Simulation summary

Ti3GeO8 (C222, no. 21), hydrogen interstitial by r2SCAN with HSE06 band edges (remark: further charges may be stable) → PL band width W(300 K) for hole capture by the 0 state 0.60 eV